Simulation summary

La₄O₄S₃ (space group Amm2) | r²SCAN | valence-band separation E_v1 − E_v2 0.16 eV